r2SCAN + spin-orbit coupling gives CsF₄O₂Re [P4̄2₁m] a r2SCAN+SOC band gap of 3.70 eV.